{"compound": "Pt3S8", "space_group": "R-3", "method": "DFT-HSE06", "cell volume (hexagonal axes, Z = 3) [Å³]": 596.3}
{"compound": "thortveitite-type manganese(II) pyrophosphate", "method": "PBE+U", "cell volume (22 atoms) [Å³]": 262.6}
{"compound": "ScLaPt2Al2", "space_group": "P-3m1", "method": "SevenNet-l3i5 (machine-learned potential)", "cell volume [Å³]": 123.3, "number of formula units Z": 1}
{"compound": "LaMg4Pd", "space_group": "Cmcm", "method": "DFT-r2SCAN", "cell volume [Å³]": 575.5, "number of atoms in the cell": 24, "volume per atom [Å³]": 23.98}
{"compound": "AgCrO3F", "space_group": "C2/m", "method": "PET-OMat-S+D3(BJ) (machine-learned potential)", "cell volume [Å³]": 354.6, "number of formula units Z": 4}
{"compound": "K2AgAuTe2", "space_group": "C2/m", "method": "DFT-HSE06", "cell volume (Z = 2) [Å³]": 435.6}
{"compound": "Tb2SbO2", "space_group": "I4/mmm", "method": "DFT-r2SCAN", "cell volume [Å³]": 197.9, "number of atoms in the cell": 10, "volume per atom [Å³]": 19.79}
{"compound": "NaZnAl", "space_group": "Pnma", "method": "DFT-PBEsol", "cell volume [Å³]": 237.0, "number of formula units Z": 4}
{"compound": "RuIrTe4", "space_group": "P21/c", "method": "DFT-r2SCAN", "cell volume (12 atoms) [Å³]": 269.9}
{"compound": "Nd2Ni2Ga", "space_group": "Immm", "method": "DFT-PBEsol", "cell volume [Å³]": 184.6, "number of atoms in the cell": 10}
{"compound": "SrReOF4", "space_group": "C2/c", "method": "DFT-r2SCAN", "cell volume [Å³]": 452.8, "number of atoms in the cell": 28}
{"compound": "demicheleite-(Cl) (BiSCl)", "space_group": "Pnma", "method": "HSE06+D3", "cell volume (12 atoms) [Å³]": 293.5}
{"compound": "TlBa2NbO6", "space_group": "R-3", "method": "DFT-HSE06", "cell volume (hexagonal axes, 30 atoms) [Å³]": 443.4, "volume per atom [Å³]": 14.78}
{"compound": "VWAl", "space_group": "P3m1", "method": "MACE-MPA-0 (machine-learned potential)", "cell volume (3 atoms) [Å³]": 44.05}
{"compound": "In3GaN4", "space_group": "Pm-3m", "method": "DFT-PBEsol", "cell volume (8 atoms) [Å³]": 94.84}
{"compound": "Pb3Hg3S2Se4", "space_group": "P-3m1", "method": "DFT-PBEsol", "cell volume (12 atoms) [Å³]": 295.0, "volume per atom [Å³]": 24.58}
{"compound": "C12H36I4O6S6Zn", "space_group": "R-3", "method": "r2SCAN+rVV10", "cell volume (hexagonal axes) [Å³]": 2237, "number of formula units Z": 3}
{"compound": "Cs2KPuBr6", "space_group": "Fm-3m", "method": "r2SCAN+U", "cell volume [Å³]": 1700, "number of atoms in the cell": 40}
{"compound": "PHF2", "space_group": "P212121", "method": "vdW-DF-cx", "cell volume (16 atoms) [Å³]": 189.6}
{"compound": "CsK2BiF6", "space_group": "R3", "method": "DFT-HSE06", "cell volume (hexagonal axes, Z = 3) [Å³]": 675.0}
{"compound": "LaNi2B2", "space_group": "C2/c", "method": "DFT-PBEsol", "cell volume (20 atoms) [Å³]": 256.2}
{"compound": "wurtzite gallium(III) phosphide", "space_group": "P63mc", "method": "optB88-vdW", "cell volume (Z = 2) [Å³]": 83.09, "volume per atom [Å³]": 20.77}
{"compound": "PdPt12In3", "space_group": "P4/mmm", "method": "DFT-r2SCAN", "cell volume (Z = 1) [Å³]": 254.7, "volume per atom [Å³]": 15.92}
{"compound": "CaZnP2", "space_group": "P21/m", "method": "DFT-r2SCAN", "cell volume [Å³]": 310.7, "number of formula units Z": 4}